[GGA-PBEsol] ZnMg2 in I4/mcm: min. optical phonon freq. at Γ (imag. as negative) = 114.1 1/cm
[PET-OMat-S (machine-learned potential)] ordered Cd0.25Hg0.25Zn0.5Te in Cm, uniaxial [100] strain of +1%: min. optical phonon freq. at Γ (imag. as negative) = 25.59 1/cm
[vdW-DF2] TiZrPtSe6 in P312: min. optical phonon freq. at Γ (imag. as negative) = -38.58 1/cm